Simulation summary

According to PBE+U, Cr3O5 in C2/c has a mass per unit volume of 4.79 g/cm^3 and a density of states at the Fermi energy of 0.13 per eV per atom.
At the r²SCAN level, Os2NbIn in Fm-3m shows a mass per unit volume of 15.04 g/cm^3, a cohesive energy of the solid of 6.34 eV atom⁻¹ and a density of states at the Fermi energy of 0.07 per eV per atom.
According to r²SCAN, ScAuSi in P-6m2 has a mass per unit volume of 8.46 g/cm^3, a cohesive energy of the solid of 4.84 eV atom⁻¹ and a density of states at the Fermi energy of 0.12 per eV per atom.
At the PBE level, W2AlB4 in Immm shows a mass per unit volume of 10.83 g/cm^3, a decomposition energy ΔEd (compound minus competing phases) of 123 meV per atom, a cohesive energy of the solid of 6.63 eV atom⁻¹ and a density of states at the Fermi energy of 0.21 per eV per atom.